Computed values

compound & space group & system & functional & remark & result \\
\hline
Mg3Si6P8 & P4_332 & Se_P, atomic position 24e: 0.11, 0.14, 0.38 & r2SCAN with HSE06 band edges & - & zero phonon line (hole capture at charge -1) 1.93 eV; relaxation energy (hole capture at charge -1) 0.68 eV; mean phonon energy (hole capture at charge -1) 23 meV; lower bound on the Huang Rhys factor (hole capture at charge -1) 29.5; classical barrier to nonradiative capture (hole capture at charge -1) 0.58 eV; emission peak if radiative (hole capture at charge -1) 1.26 eV \\
orthorhombic MoO3 & - & Cl_O, 4c position, (x, y, z) = (0.23, 0.25, 0.03) & HSE06 & further charges may be stable & zero phonon line (hole capture at charge 0) 2.39 eV; relaxation energy (hole capture at charge 0) 0.72 eV; mean phonon energy (hole capture at charge 0) 84 meV; lower bound on the Huang Rhys factor (hole capture at charge 0) 8.5; classical barrier to nonradiative capture (hole capture at charge 0) 0.97 eV; emission peak if radiative (hole capture at charge 0) 1.67 eV \\
LiScO2 & I4_1/amd & Cl_O & r2SCAN with HSE06 band edges & further charges may be stable & zero phonon line (hole capture at charge 0) 5.21 eV; relaxation energy (hole capture at charge 0) 0.93 eV; mean phonon energy (hole capture at charge 0) 69 meV; lower bound on the Huang Rhys factor (hole capture at charge 0) 13.5; classical barrier to nonradiative capture (hole capture at charge 0) 4.91 eV; emission peak if radiative (hole capture at charge 0) 4.28 eV \\
fergusonite LuNbO4 & C2/c & Cl on O's site, site 8f at 0.17 0.29 0.66 & r2SCAN with HSE06 band edges & further charges may be stable & zero phonon line (hole capture at charge 0) 3.86 eV; relaxation energy (hole capture at charge 0) 0.90 eV; mean phonon energy (hole capture at charge 0) 67 meV; lower bound on the Huang Rhys factor (hole capture at charge 0) 13.5; classical barrier to nonradiative capture (hole capture at charge 0) 2.44 eV; emission peak if radiative (hole capture at charge 0) 2.96 eV \\